hybrid DFT (HSE06) predicts that hexagonal LiTaSeS [P63mc] has a calculated least direct gap of 1.99 eV, a calculated band gap with spin-orbit coupling of 1.01 eV and a calculated least direct gap with spin-orbit coupling of 1.75 eV.
r2SCAN+rVV10 predicts that a-Si0.818N0.182:H (34 at.% H, ρ = 2.168 g/cm³) (remark: a learned potential made the glass) has an electronic dielectric constant of 9.27 and a static dielectric constant of 11.7.
DFT (r2SCAN) predicts that tetragonal CaPt3Ga4 [P4/mmm] has a bulk modulus of 117 GPa.
DFT-PBEsol predicts that orthorhombic Pb3O4 [Pbam] (uniaxial [010] strain of +4.5%) has a lowest optical phonon at the zone centre (negative if imaginary) of 28.70 cm⁻¹, a mean electronic relative permittivity of 6.820 and a long-wavelength refractive index (mean over directions) of 2.611. Measurements on unstrained Pb3O4 (phase not stated) find a refractive index of 2.42 (powder, at 589 nm, pigment).
DFT (r2SCAN) gives MgAl2 [P63/mmc] an interband ε2 (3 eV) of 7.7 and an interband ε2 (5 eV) of 1.8.
DFT (r2SCAN) predicts that orthorhombic Ti2FeRu2Rh3B2 [Pbam] has a field gradient Vzz (Ti) of 1.84 ×10²¹ V/m², a field gradient's asymmetry (Ti) of 0.28, a quadrupole coupling size (Ti) of 11.0 MHz, a highest NQR line (Ti) of 2.34 MHz, a field gradient Vzz (Fe) of 1.36 ×10²¹ V/m² and a field gradient's asymmetry (Fe) of 0.90.
r2SCAN+rVV10 gives monoclinic La5Se7 [C2/m] a colour CIELAB (L*) of 54, a colour CIELAB (a*) of 0.00, a colour CIELAB (b*) of -6 and a colour CIELAB (C*) of 6.
r2SCAN+rVV10 gives trigonal LiCu2Si3P3S3 [P31] a volume of 17.8 Å³ per atom.
DFT (r2SCAN) predicts that Y4Ni2Pd [I-42d] has an electrons per atom (filled shells, Y 4d) of 2.1, a band centre from the Fermi level (filled shells, Y 4d) of -2.04 eV, an electrons per atom (filled shells, Ni 3d) of 8.9, a band centre from the Fermi level (filled shells, Ni 3d) of -2.00 eV, an electrons per atom (filled shells, Pd 4d) of 9.3 and a band centre from the Fermi level (filled shells, Pd 4d) of -3.76 eV.
r2SCAN+rVV10 gives monoclinic Ba2SrYS4 [P2/m] an elastic constant (C46) of 17.5 GPa.
DFT (r2SCAN) predicts that cubic CrMn2Ni [Fm-3m] (remark: without LO-TO splitting) has a top optical phonon of 274 cm⁻¹.
r2SCAN with HSE06 band edges predicts that Pd vacancy in Ba2CaPd3O6 [Fmmm] (site 16n at 0.16 0 0.15) (remark: further charges may be stable) has a zero phonon line (electron capture at charge -1) of 2.32 eV, a relaxation energy (electron capture at charge -1) of 0.57 eV, a mean phonon energy (electron capture at charge -1) of 56 meV, a lower bound on the Huang Rhys factor (electron capture at charge -1) of 10.1, a classical barrier to nonradiative capture (electron capture at charge -1) of 1.34 eV and an emission peak if radiative (electron capture at charge -1) of 1.75 eV.